Computed values

At the GGA-PBE level, monoclinic BaLiNbO4 [Cc, no. 9] shows a magnetic moment of 0.00 μB per formula unit.
At the TM level, MnAuF6 [R-3] (remark: another spin order may be lower) shows a magnetic moment of 2.00 μB per formula unit.
According to RPBE, monoclinic HgMn4O8 [C2/m, no. 12] has a magnetic moment of 0.01 μB per formula unit.
According to GGA-PBEsol, tetragonal AuMn2RhSb2 [P-4m2, no. 115] (remark: another spin order may be lower) has a magnetic moment of 8.03 μB per formula unit.
According to r²SCAN, trigonal Al3Cu2 [P-3m1, no. 164] has a magnetic moment of 0.00 μB per formula unit.
According to r²SCAN, Co3Rh2 [I4/mmm] has a magnetic moment of 8.1 μB per formula unit.
According to r²SCAN, rhombohedral As4Mg11Se5 [R-3m, no. 166] has a magnetic moment of 0.00 μB per formula unit.
According to HSE, Ba2Cd(BO3)2 [C2/m] has a magnetic moment of 0.00 μB per formula unit.
At the OFR2 level, L12 MnPt3 [Pm-3m, no. 221] shows a magnetic moment of 4.30 μB per formula unit.
At the r²SCAN level, tetragonal Mn2TiZr [P4/mmm, no. 123] shows a magnetic moment of 3.93 μB per formula unit.
At the r2SCAN+rVV10 level, tetragonal Cr2La2O3S2 [I4/mmm, no. 139] (remark: not the ground state) shows a magnetic moment of 8.00 μB per formula unit.
At the r2SCAN+rVV10 level, Mg3WP4 [P-1] shows a magnetic moment of 0.00 μB per formula unit.
According to r²SCAN, rhombohedral Ba2BiIrO6 [R-3, no. 148] (remark: the magnetic order is undecided) has a magnetic moment of 2.0 μB per formula unit.
According to r²SCAN, tetragonal CuSb2Tb [P4/nmm, no. 129] (remark: 4f moments left out) has a magnetic moment of 0.00 μB per formula unit.
At the r2SCAN+U+rVV10 level, monoclinic Ba4C2CrMnO10 [C2, no. 5] (remark: the magnetic order is undecided) shows a magnetic moment of 1.00 μB per formula unit.
According to rev-vdW-DF2, 2H-barium manganite [P6_3/mmc, no. 194] (remark: not the ground state) has a magnetic moment of 3.00 μB per formula unit.
At the r²SCAN level, EuNiAl9 [P63/mmc] shows a magnetic moment of 0.00 μB per formula unit.
According to r2SCAN+rVV10, BaHfN2 [P4/nmm] has a magnetic moment of 0.00 μB per formula unit.
According to r2SCAN+rVV10, LiLa3NI3 [P-31m] has a magnetic moment of 0.00 μB per formula unit.
According to r²SCAN, trigonal CrCsO6S [P312, no. 149] (remark: another spin order may be lower) has a magnetic moment of 1.00 μB per formula unit.
At the r²SCAN level, Lu2Au [Pnma] shows a magnetic moment of 0.00 μB per formula unit.
According to r²SCAN, tetragonal Al4Ba [I4/mmm, no. 139] has a magnetic moment of 0.00 μB per formula unit.
At the r2SCAN+SOC level, tetragonal Co3Cu [P4/mmm, no. 123] (remark: another spin order may be lower) shows a magnetic moment of 5.41 μB per formula unit.
According to r2SCAN+U, monoclinic CrFe3O6 [Cc, no. 9] has a magnetic moment of 0.00 μB per formula unit.